Simulation summary

With r²SCAN, we obtain for Tb₁₆GaP₁₅ in No. 229 (remark: 4f moments left out) a total spin moment of 0.00 μB/formula unit.

Calculations on LiTlUS3 in Cmcm with r²SCAN yield a total spin moment of 2.00 μB/formula unit.

With HSE06, we obtain for CsN5 in Cm a total spin moment of 0.00 μB/formula unit.

Calculations on BaFe₂Se₃ in No. 62 with PBE (remark: not the ground state) yield a total spin moment of 6.27 μB/formula unit.

With r²SCAN, we obtain for Fe₂TaIn in No. 225 a total spin moment of 0.00 μB/formula unit.

With vdW-DF, we obtain for CsCl-type CoSi in Pm-3m a total spin moment of 0.49 μB/formula unit.

Calculations on In₂Ga₂ZnCuO₈ in No. 6 with SCAN (remark: another spin order may be lower) yield a total spin moment of 1.00 μB/formula unit.

With PBEsol+U, we obtain for barium manganate(V) (Ba₃Mn₂O₈) in No. 166 (remark: other calculations of this phase find no net moment) a total spin moment of 4.00 μB/formula unit.